Simulation summary

Calculations on trigonal lithium uranium zirconium nitride Li14UZr6N14 (P-3, trigonal) with r2SCAN yield a unit cell volume (Z = 1) of 361.2 Å³.
With r2SCAN, we obtain for hexagonal CaLa3Mg5 intermetallic (P63/mmc, hexagonal) a unit-cell volume of 552.1 Å³, a number of atoms in the cell of 18 and a volume per atom of 30.67 Å³.
With HSE06, we obtain for Ba3Ga2N4 (Pnna) a volume of the conventional unit cell of 652.3 Å³ and a number of atoms in the cell of 36.
With r2SCAN, we obtain for tetragonal ordered Zr0.5Ti1.5As (I4mm, tetragonal) a cell volume of 202.4 Å³ and a number of atoms in the cell of 12.
With r2SCAN, we obtain for tetragonal AuAl intermetallic (P4/nmm, tetragonal) a unit cell volume of 67.04 Å³ and a number of formula units Z of 2.
With r2SCAN, we obtain for orthorhombic calcium thallium germanide Ca3Tl2Ge3 (Pnma, orthorhombic) a volume of the conventional unit cell of 819.5 Å³, a number of formula units Z of 4 and a volume per atom of 25.61 Å³.
Calculations on tetragonal SrH(OH) (P4/nmm, tetragonal) with r2SCAN yield a volume of the conventional unit cell of 91.52 Å³ and a number of atoms in the cell of 8.
With PET-OMAD-S (machine-learned potential), we obtain for LaMoN3 (P21/m) a unit cell volume of 168.8 Å³ and a number of atoms in the cell of 10.
With PBEsol, we obtain for Nb4VMn5 (P4/mmm) a volume of the conventional unit cell of 134.0 Å³ and a number of atoms in the cell of 10.
With optB86b-vdW, we obtain for monoclinic BiCd(OH)Te2·5H2O (Cm, monoclinic) a conventional cell volume (Z = 2) of 596.0 Å³ and a volume per atom of 14.19 Å³.
With PBEsol, we obtain for orthorhombic Cs2GeF2Br2Cl2 (Fmmm, orthorhombic) a unit cell volume (Z = 4) of 1051 Å³.
Calculations on Ni2InAlO5 (P-1) with r2SCAN+U yield a unit-cell volume (36 atoms) of 381.6 Å³.